First-principles data

Task: estimate the BEEF-vdW result for Be3As2 (space group I-42d).
Answer: volume of the unit cell 298.6 Å³ and number of formula units Z 4

Task: estimate the rev-vdW-DF2 result for rhombohedral CdIn (space group R-3m).
Answer: unit cell volume (hexagonal axes) 147.1 Å³ and number of formula units Z 3

Task: estimate the r2SCAN result for monoclinic Ba2LaAg5Se6 (space group C2/m).
Answer: unit-cell volume (Z = 2) 743.7 Å³ and volume per atom 26.56 Å³

Q: What does r2SCAN+D3(BJ) give for cubic MgYPdAg (space group F-43m)?
A: The unit cell volume (Z = 4) is 313.2 Å³.